First-principles data

tetragonal Fe2VGa (P4/mmm); r2SCAN; zz component of the Fe electric-field-gradient tensor in its principal axis system -1.45 ×10²¹ V/m²; (Vxx − Vyy)/Vzz at the Fe site 0.69; zz component of the V electric-field-gradient tensor in its principal axis system -2.51 ×10²¹ V/m²; (Vxx − Vyy)/Vzz at the V site 0.72; magnitude of the V quadrupole coupling constant 3.16 MHz; highest NQR transition frequency for V 0.639 MHz